## BaSrCrNbO6 [F-43m, no. 216], (001)-layered antiferromagnetic order
r²SCAN results
net magnetic moment: 0.0 μB/atom